DFT results

Task: estimate the r2SCAN+rVV10 with HSE06 band edges result for an AgCuS(001)/HfSe$_2$(0001) heterostructure.
Answer: VBO (AgCuS − HfSe$_2$) 0.04 eV and CBO (AgCuS − HfSe$_2$) 0.17 eV

Task: estimate the r2SCAN+rVV10 with HSE06 band edges result for a Sb$_2$S$_3$(100)/InSb(110) heterostructure.
Answer: VBO (Sb$_2$S$_3$ − InSb) -1.03 eV and CBO (Sb$_2$S$_3$ − InSb) 0.662 eV

Task: estimate the r2SCAN+rVV10 with HSE06 band edges result for a Sr$_2$Si(100)/SiO$_2$(001) [I$\bar{4}$2d] heterostructure.
Answer: VBO (Sr$_2$Si − SiO$_2$) 6.71 eV and CBO (Sr$_2$Si − SiO$_2$) -0.32 eV

Task: estimate the r2SCAN+rVV10 with HSE06 band edges result for a hexagonal BN(0001)/In$_2$Ge$_2$O$_7$(010) heterostructure.
Answer: VBO (BN − In$_2$Ge$_2$O$_7$) 0.890 eV and CBO (BN − In$_2$Ge$_2$O$_7$) 2.53 eV

Task: estimate the r2SCAN+rVV10 with dielectric-dependent hybrid r2SCAN band edges result for a ZnSe(100)/ZnSiAs$_2$(100) heterostructure, fit 3 (remark: not checked against measurements).
Answer: VBO (ZnSe − ZnSiAs$_2$) -0.72 eV and CBO (ZnSe − ZnSiAs$_2$) 0.26 eV

Task: estimate the HSE06 hybrid DFT result for a GaP(100)/ZnGeAs$_2$(100) heterostructure, fit 3 (remark: not checked against measurements).
Answer: VBO (GaP − ZnGeAs$_2$) -0.56 eV and CBO (GaP − ZnGeAs$_2$) 0.61 eV

Task: estimate the r2SCAN+rVV10 with HSE06 band edges result for a BaF$_2$(111)/RbPrSe$_2$(0001) heterostructure (remark: 4f levels left out).
Answer: VBO (BaF$_2$ − RbPrSe$_2$) -5.57 eV and CBO (BaF$_2$ − RbPrSe$_2$) 0.755 eV

Task: estimate the r2SCAN+rVV10 with HSE06 band edges result for a cubic CdS(100)/AgGaS$_2$(101) heterostructure.
Answer: VBO (CdS − AgGaS$_2$) -0.224 eV and CBO (CdS − AgGaS$_2$) -0.384 eV

Q: What does r2SCAN+rVV10 with HSE06 band edges give for a LiNbO$_2$(0001)/RuSb$_2$(010) heterostructure?
A: The VBO (LiNbO$_2$ − RuSb$_2$) is 0.489 eV and the CBO (LiNbO$_2$ − RuSb$_2$) is 2.33 eV.

Q: What does r2SCAN+rVV10 with HSE06 band edges give for Pm-3m RbCaF3(110) on Fm-3m CaF2(110)?
A: The VBO (RbCaF$_3$ − CaF$_2$) is 0.311 eV and the CBO (RbCaF$_3$ − CaF$_2$) is -0.465 eV.

Task: estimate the r2SCAN+rVV10 with HSE06 band edges result for an AlGaAs$_2$(112) [zincblende (110)]/ZnSnP$_2$(110) heterostructure, fit 3 (remark: not checked against measurements).
Answer: VBO (AlGaAs$_2$ − ZnSnP$_2$) 0.11 eV and CBO (AlGaAs$_2$ − ZnSnP$_2$) 0.14 eV

Q: What does r2SCAN+rVV10 with dielectric-dependent hybrid r2SCAN band edges give for an InAs(111)A/AlSb(111)B heterostructure, fit 3 (remark: not checked against measurements)?
A: The VBO (InAs − AlSb) is -0.10 eV and the CBO (InAs − AlSb) is -1.49 eV.
In experiments on the interface of AlSb with InAs, the conduction band offset is 1.36 eV (in size, 298 K). In experiments on the interface of InAs with AlSb, the valence band offset is 0.11 eV (AlSb's edge is the higher, 300 K).

Q: What does r2SCAN+rVV10 with HSE06 band edges give for a ZnSiO$_3$(110)/RbSmO$_2$(0001) heterostructure (remark: 4f levels left out)?
A: The VBO (ZnSiO$_3$ − RbSmO$_2$) is -4.68 eV and the CBO (ZnSiO$_3$ − RbSmO$_2$) is -4.02 eV.

Task: estimate the r2SCAN+rVV10 with HSE06 band edges result for P4/nmm SnO(001) on R-3m La2GeI2(0001).
Answer: VBO (SnO − La$_2$GeI$_2$) 0.44 eV and CBO (SnO − La$_2$GeI$_2$) 0.05 eV

Task: estimate the r2SCAN+rVV10 with HSE06 band edges result for a cubic ZrO$_2$(110)/AlGaN$_2$(100) [wurtzite (11-20)] heterostructure.
Answer: VBO (ZrO$_2$ − AlGaN$_2$) -1.60 eV and CBO (ZrO$_2$ − AlGaN$_2$) -0.995 eV

Q: What does r2SCAN+rVV10 with HSE06 band edges give for a GaS(0001)/RbSmS$_2$(0001) heterostructure (remark: 4f levels left out)?
A: The VBO (GaS − RbSmS$_2$) is -1.88 eV and the CBO (GaS − RbSmS$_2$) is -2.69 eV.

Task: estimate the r2SCAN+rVV10 with HSE06 band edges result for a LaOF(101)/InSe(0001) [P6$_3$/mmc] heterostructure.
Answer: VBO (LaOF − InSe) -0.943 eV and CBO (LaOF − InSe) 4.33 eV

Q: What does r2SCAN+rVV10 with HSE06 band edges give for a MgTe(10$\bar{1}$0)/LuTaO$_4$(010) heterostructure?
A: The VBO (MgTe − LuTaO$_4$) is 3.38 eV and the CBO (MgTe − LuTaO$_4$) is 0.78 eV.

Task: estimate the r2SCAN+rVV10 with dielectric-dependent hybrid r2SCAN band edges result for a Ga$_2$AsP(001) [zincblende (100)]/CuBr(100) heterostructure, fit 2 (remark: not checked against measurements).
Answer: VBO (Ga$_2$AsP − CuBr) 1.15 eV and CBO (Ga$_2$AsP − CuBr) 0.32 eV

Q: What does r2SCAN+rVV10 with HSE06 band edges give for I41/a CaZnF4(001) on Fm-3m CaO(100)?
A: The VBO (CaZnF$_4$ − CaO) is -4.02 eV and the CBO (CaZnF$_4$ − CaO) is -1.51 eV.

Task: estimate the r2SCAN+rVV10 result for a CuInTe$_2$(001)/AgI(100) heterostructure, fit 2 (remark: not checked against measurements).
Answer: VBO (CuInTe$_2$ − AgI) 0.53 eV and CBO (CuInTe$_2$ − AgI) -0.74 eV

Task: estimate the r2SCAN+rVV10 with HSE06 band edges result for a LaFeO$_3$(100)/rhombohedral LaAlO$_3$(10$\bar{1}$4) heterostructure.
Answer: VBO (LaFeO$_3$ − LaAlO$_3$) 0.554 eV and CBO (LaFeO$_3$ − LaAlO$_3$) -1.03 eV

Task: estimate the r2SCAN+rVV10 with dielectric-dependent hybrid r2SCAN band edges result for an AlInP$_2$(100) [zincblende (110)]/SiGe(110) heterostructure (remark: not checked against measurements).
Answer: VBO (AlInP$_2$ − SiGe) -1.13 eV and CBO (AlInP$_2$ − SiGe) 0.23 eV

Task: estimate the r2SCAN+rVV10 with HSE06 band edges result for an InAs(100)/InGaAs$_2$(001) [zincblende (100)] heterostructure, fit 4 (remark: not checked against measurements).
Answer: VBO (InAs − InGaAs$_2$) -0.08 eV and CBO (InAs − InGaAs$_2$) -0.35 eV